Computed values

According to DFT-PBE, Ti2Cr2FeBi2 (I4/m) has a unit cell volume (28 atoms) of 513.0 Å³.
According to EAM (force field), Au<sub>3</sub>Pd (I4/mmm) has a unit cell volume of 131.2 Å³ and a number of atoms in the cell of 8.
At the mBEEF level, Au<sub>2</sub>Ba (P6/mmm) shows a cell volume of 85.97 Å³, a number of formula units Z of 1 and a volume per atom of 28.66 Å³.
At the PET-MAD-S 1.6 (machine-learned potential) level, MoW<sub>5</sub> (P4/mmm) shows a cell volume (6 atoms) of 95.50 Å³.
According to DFT-PBEsol, cubic spinel zinc indate has a volume of the conventional unit cell of 713.1 Å³, a number of atoms in the cell of 56 and a volume per atom of 12.73 Å³.
At the DFT (r2SCAN) level, calcium metatantalate (CaTa<sub>2</sub>O<sub>6</sub>) (P-31m) shows a unit cell volume (Z = 1) of 119.6 Å³.
At the optB88-vdW level, AuCu3-type LuPt<sub>3</sub> shows a unit cell volume of 68.16 Å³, a number of atoms in the cell of 4 and a volume per atom of 17.04 Å³.
According to DFT-PBE, beryllium nitride (Be<sub>3</sub>N<sub>2</sub>) (P6<sub>3</sub>/mmc) has a unit cell volume of 68.80 Å³, a number of atoms in the cell of 10 and a volume per atom of 6.880 Å³.
At the PET-OMat-S (machine-learned potential) level, YScZn2 (Fm-3m) shows a cell volume V (Z = 4) of 335.6 Å³.
According to DFT-PBE, Ba<sub>2</sub>Lu<sub>4</sub>Rh<sub>11</sub> (P-3m1) has a unit cell volume (Z = 1) of 340.2 Å³ and a volume per atom of 20.01 Å³.
At the DFT (r2SCAN) level, W2TiVO8 (Cm) shows a unit cell volume (24 atoms) of 269.5 Å³.
At the SevenNet-0 (machine-learned potential) level, CsScMgF6 (P312) shows a volume of the unit cell (Z = 1) of 172.1 Å³ and a volume per atom of 19.12 Å³.